PET-OMat-S (machine-learned potential) predicts that titanium tantalum nitride (TiTaN<sub>2</sub>) [P-6m2] has a ΔE<sub>f</sub> of -1.44 eV atom⁻¹.
r²SCAN predicts that rock-salt SnAs [Fm-3m] (-1% uniaxial strain along [001]) has an atomic volume of 23.6 Å³ per atom.